Simulation summary

compound, symmetry, method, result
K3NpCl6, #14, r2SCAN+U, calculated energy band gap 2.85 eV
C11H22INO2, P21, r2SCAN+rVV10, energy above the ground-state hull 117 meV/atom; cohesive energy Ec 4.26 eV per atom; ρ 1.70 g/cm^3; DFT+SOC formation energy -0.258 eV per atom
Mg8RhBi2, #12, r2SCAN, calculated band gap with SOC 0.00 eV
Ag3Au7Zn2, #10, r2SCAN, interband contribution to ε2 at 3 eV 6.2; interband contribution to ε2 at 5 eV 4.2